When Li2Ba4SrGa2P4H2S2 (space group Pc) is calculated with DFT (r2SCAN), the bulk modulus B0 is 45 GPa.
When Sr2PtZn (space group R3m) is calculated with DFT (r2SCAN), the unit cell dimension a is 4.408 Å, the length of lattice vector c is 23.64 Å, the mass density is 5.456 g/cm³, the mean nearest-neighbour distance is 2.890 Å and the shortest interatomic distance involving Pt is 2.545 Å.